Computed values

| crystal | space group | theory | band centre from the valence band top (filled shells, Cl 3p) [eV] |
|---|---|---|---|
| NaTlCd2Cl6 | C2/c | r²SCAN+rVV10 | -1.49 |